{"compound": "In3Se2S", "space_group": "#8", "method": "PBE+D3(BJ)", "cell volume (Z = 4) [Å³]": 680.6, "volume per atom [Å³]": 28.36}
{"compound": "KSbSe2", "space_group": "#15", "method": "r2SCAN+rVV10", "cell volume (Z = 4) [Å³]": 514.2}
{"compound": "ZrAl2Si", "space_group": "#139", "method": "PET-OMAD-S (machine-learned potential)", "cell volume (Z = 2) [Å³]": 131.7}
{"compound": "RuCo", "space_group": "Pm-3m", "method": "WC", "cell volume [Å³]": 24.29, "number of formula units Z": 1}
{"compound": "K4MnNp3Te8", "space_group": "#166", "method": "r2SCAN+rVV10", "cell volume (hexagonal axes, 48 atoms) [Å³]": 1692}
{"compound": "BaTh31", "space_group": "#221", "method": "r²SCAN", "cell volume (Z = 1) [Å³]": 1038}
{"compound": "η-Ta2N3", "space_group": "Pnma", "method": "MACE-MPA-0 (machine-learned potential)", "cell volume [Å³]": 200.3, "number of formula units Z": 4}
{"compound": "GeTi3O8", "space_group": "#47", "method": "MACE-MPA-0 (machine-learned potential)", "cell volume [Å³]": 125.4, "number of formula units Z": 1}
{"compound": "Sn2SiSe3S", "space_group": "#8", "method": "PET-OMat-S (machine-learned potential)", "cell volume [Å³]": 437.7, "number of formula units Z": 2}
{"compound": "Ba3CaSe4", "space_group": "#65", "method": "r²SCAN", "cell volume [Å³]": 545.6, "number of formula units Z": 2, "volume per atom [Å³]": 34.10}
{"compound": "WC-type WN", "method": "LAK", "cell volume (2 atoms) [Å³]": 20.67}
{"compound": "MgMoSe4", "space_group": "#15", "method": "LDA", "cell volume [Å³]": 553.6, "number of formula units Z": 4}
{"compound": "Ca4SnSe2S3", "space_group": "#166", "method": "r²SCAN", "cell volume (hexagonal axes, 30 atoms) [Å³]": 739.8, "volume per atom [Å³]": 24.66}
{"compound": "Mn2CoIrSi2", "space_group": "Pmc21", "method": "LDA", "cell volume (Z = 2) [Å³]": 143.6}
{"compound": "ScMgAl4", "space_group": "#216", "method": "r²SCAN", "cell volume [Å³]": 436.3, "number of formula units Z": 4}
{"compound": "CoPt3", "space_group": "Pm-3m", "method": "MEAM (force field)", "cell volume [Å³]": 57.36, "number of atoms in the cell": 4}
{"compound": "Y3Pd2Zn", "space_group": "#164", "method": "r2SCAN+rVV10", "cell volume (12 atoms) [Å³]": 258.3}
{"compound": "CsKLiInCl6", "space_group": "P3m1", "method": "r²SCAN", "cell volume (10 atoms) [Å³]": 281.3}
{"compound": "Ge5Si", "space_group": "#156", "method": "r²SCAN", "cell volume (6 atoms) [Å³]": 133.8, "volume per atom [Å³]": 22.29}
{"compound": "Au2S2IBr", "space_group": "#1", "method": "PET-MAD-S 1.6+D3(BJ) (machine-learned potential)", "cell volume [Å³]": 162.5, "number of formula units Z": 1}
{"compound": "Mg2CdTe3", "space_group": "Pnnm", "method": "r2SCAN+rVV10", "cell volume [Å³]": 819.4, "number of atoms in the cell": 24}
{"compound": "galena (PbS)", "space_group": "#225", "method": "GGA-PBEsol", "cell volume (Z = 4) [Å³]": 205.4, "volume per atom [Å³]": 25.67}
{"compound": "SiSn", "space_group": "F-43m", "method": "PET-OMAD-S (machine-learned potential)", "cell volume [Å³]": 215.3, "number of formula units Z": 4}
{"compound": "W2MoC3", "space_group": "#8", "method": "r²SCAN", "cell volume (12 atoms) [Å³]": 124.7, "volume per atom [Å³]": 10.39}